Compound, Space group, Method, Remark, Result
ZrCr2 deposited on InAlP2(110), -, r²SCAN with HSE06 band edges, this method failed its lab check, n-type Schottky barrier 0.77 eV; p-type Schottky barrier 1.46 eV
orthorhombic TlCuTiS3, Cmcm, r²SCAN+rVV10, -, average volume per atom 19.6 A^3/atom